Computed values

compound  space group  system  theory  remark  result
triclinic AgCaF5  P-1, No. 2  -  r2SCAN and HSE06  has imaginary modes  electronic part of the relative permittivity (εel) 2.63; ionic dielectric constant 3.69; index of refraction (n) 1.62; birefringence 0.134; sub-bandgap reflectance 0.056; αe 9.54 Å³ per formula unit
triclinic VAg2TlCl6  P1, No. 1  -  r2SCAN+U+rVV10  -  DOS effective mass md* of the conduction band 2.2 mₑ; effective density of states in the conduction band at room temperature 8.3e+19 cm⁻³; energy offset of the next same-spin conduction band 1.43 eV; absolute energy difference between the majority- and minority-spin conduction band edges 1.26 eV; hole effective mass mp* 2.0 mₑ; valence-band density-of-states effective mass 3.0 mₑ
rhombohedral In4HgAs4S  R3m, No. 160  -  SevenNet-0+D3(BJ) (machine-learned potential)  -  lowest zone-centre optic mode frequency (negative when imaginary) 22.15 cm^-1
monoclinic OsNa2Rb2O6  C2/m, No. 12  -  r2SCAN meta-GGA  -  formation enthalpy -1.51 eV atom⁻¹
monoclinic C12H14N2O2S  P2_1, No. 4  -  r2SCAN+rVV10  -  average QTAIM atomic volume of C 9.0 Å3; average QTAIM atomic volume of H 5.8 Å3; average QTAIM atomic volume of O 15.1 Å3; average QTAIM atomic volume of N 11.6 Å3; average QTAIM atomic volume of S 30.5 Å3
rhombohedral Y4Se3  R-3m, No. 166  -  r2SCAN+rVV10  -  mean net atomic charge of Y from Bader analysis 1.27 e; mean net atomic charge of Se from Bader analysis -1.70 e
rhombohedral RhGaO3  R-3, No. 148  at 600 kelvin  r2SCAN meta-GGA  -  cubic anharmonicity of the forces at classical thermal amplitudes as a percentage of the harmonic term 19; percentage contribution of four-phonon processes to the scattering of heat-carrying phonons 8; percent of lattice heat conduction due to interband phonon tunneling 6
orthorhombic W3Ta  Immm, No. 71  -  rMS-RPBEl  -  N(E) within ~0.2 eV of EF 0.367 states/eV per atom; mean carrier speed at the Fermi energy 7.866 10⁵ m/s